crystal, symmetry, system, method, remark, result
orthorhombic Nb6V3Ni3C2, "Imm2, No. 44", -, r2SCAN, -, (ρλ)_max (worst transport axis) 56.7 ×10⁻¹⁶ Ω m²
tetragonal SrNb2Ir2, "I4/mmm, No. 139", -, r2SCAN, -, colour parameter L* 72; color coordinate a* 1; b* coordinate in CIELAB colour space -4; C*ab 4
Zr (0001) [P63/mmc] on top of GeS (100) [Pnma], -, -, r2SCAN+rVV10, -, shortest interatomic distance across the interface 2.51 angstrom; interface dipole barrier -0.31 eV
BaSrCu10, Pmmm, -, r2SCAN, -, main component Vzz of the EFG tensor at Ba 14.5 ×10²¹ V/m²; EFG asymmetry parameter η at the Ba site 0.02; magnitude of the Ba quadrupole coupling constant 82.8 MHz; highest zero-field quadrupole resonance frequency of the Ba nuclei 41.4 MHz; main component Vzz of the EFG tensor at Sr 7.59 ×10²¹ V/m²; EFG asymmetry parameter η at the Sr site 0.03
tetragonal SrIr2Al2, "I4/mmm, No. 139", -, r2SCAN, -, avg. Bader charge (Sr) 1.39 e; avg. Bader charge (Ir) -2.63 e; avg. Bader charge (Al) 1.93 e
As2Se3, Pnma, "(100) surface, ending in Se over AsSe", r2SCAN+rVV10, -, "theoretical Eg,surf 0.90 eV"
rhombohedral ErCo12B6, "R-3m, No. 166", -, r2SCAN, "metallic, and in good metals electrons carry most of the heat", K/μ 1.88; compressional wave velocity 6.63 km s⁻¹; S-wave velocity VS 3.70 km s⁻¹; average sound speed v_avg 4.11 km s⁻¹; ΘD 574 K; minimum phonon thermal conductivity 1.7 W m⁻¹ K⁻¹
Hf2TaW2N5, P3m1, -, PBEsol, -, "elastic stiffness c33 722.3 GPa; elastic stiffness c44 165.3 GPa; Hill-averaged Poisson ratio 0.251; speed of sound (longitudinal, polycrystalline) 6.251 km s⁻¹; polycrystalline transverse sound velocity 3.607 km s⁻¹; Debye characteristic temperature from elastic data 539.8 K"
tetragonal TiPd5Sn, "P4/mmm, No. 123", -, r2SCAN, -, colour parameter L* 86; color coordinate a* 0.00; b* coordinate in CIELAB colour space 4; C*ab 4
hexagonal Zr5CN4, "P63/mmc, No. 194", dilute Cu impurity, r2SCAN, -, copper heat of solution 1.84 eV; dissolution energy of copper at saturation 1.84 eV; misfit volume of Cu -1.6 Å³; heat of solution at saturation minus that from the element 0.00 eV
cubic Ba2MnHfO6, "Fm-3m, No. 225", -, r2SCAN+U shifted to the HSE06 gap, -, n(0) 2.24; high-frequency dielectric constant 5.02; refractive index at a wavelength of 589 nm 2.33; Abbe value 17; lowest photon energy with direct absorption coefficient α_dir ≥ 1 μm⁻¹ 3.68 eV; theoretical absorption onset energy minus bandgap 0.16 eV
trigonal Ag2TeI6, "P-31m, No. 162", "2D form, 1 ML", r2SCAN+D3(BJ), -, theoretical lowest direct bandgap 1.758 eV
PtCoGeSi, P4mm, -, MACE-MPA-0 (machine-learned potential), -, heat of formation -0.31 eV/atom
monoclinic Mg4SSeTe2, "Cm, No. 8", -, SevenNet-0 (machine-learned potential), -, average volume per atom 29.4 Å³/atom
CsTlPb2Br6, R3, -, r2SCAN+rVV10, -, mean atoms-in-molecules (AIM) basin volume for Cs 42.4 Å³; mean atoms-in-molecules (AIM) basin volume for Tl 36.4 Å³; mean atoms-in-molecules (AIM) basin volume for Pb 24.9 Å³; mean atoms-in-molecules (AIM) basin volume for Br 42.5 Å³
rock-salt SrTe, -, "vacancy-mediated tellurium self-diffusion, 2+ charge state", RPA+ on r2SCAN's orbitals, not checked against measurements, barrier height for a single migration step of 4.74 Å (shortest jump length) 1.78 eV
tetragonal CaTi4Ir5, "P4/mmm, No. 123", -, r2SCAN, -, heat of formation -0.85 eV/atom
CsPH, P1, -, HSE06, -, length of lattice vector a 5.561 angstrom; lattice constant b 6.559 angstrom; lattice parameter c 6.564 angstrom; density 2.750 g/cc; mean nearest-neighbour (NN) spacing 1.967 angstrom
orthorhombic Cd3SeS2, "Fdd2, No. 43", 300 K, r2SCAN+rVV10, -, lattice thermal conductivity κL of an individual 100 nm crystallite along the a axis 2.3 W m⁻¹ K⁻¹; grain-interior phonon thermal conductivity parallel to b at 100 nm grain size 2.0 W m⁻¹ K⁻¹; lattice contribution to the thermal conductivity along c within one grain of size 100 nm 2.3 W m⁻¹ K⁻¹
orthorhombic AuCu2GeTe4, "Aem2, No. 39", -, PBEsol, -, theoretical Eg 0.00 eV
zircon-type HoAsO4, -, "oxygen-site chlorine, optimal growth conditions for forming the defect", r2SCAN with HSE06 band edges, -, formation energy for EF in the middle of the band gap 2.30 eV
tetragonal NaAg3Br4, "I-42m, No. 121", -, r2SCAN+rVV10, -, main component Vzz of the EFG tensor at Na 0.033 ×10²¹ V/m²; EFG asymmetry parameter η at the Na site 0.00; magnitude of the Na quadrupole coupling constant 0.084 MHz; highest zero-field quadrupole resonance frequency of the Na nuclei 0.042 MHz; main component Vzz of the EFG tensor at Br -10.6 ×10²¹ V/m²; EFG asymmetry parameter η at the Br site 0.09
In3AlO6, R-3, (21-34) surface, r2SCAN, -, surface energy σ 1.37 J m-2
hexagonal Fe6Ge2P, "P-62m, No. 189", -, r2SCAN, -, (ρλ)_max (worst transport axis) 17.8 ×10⁻¹⁶ Ω m²; spin polarisation of the current 41 %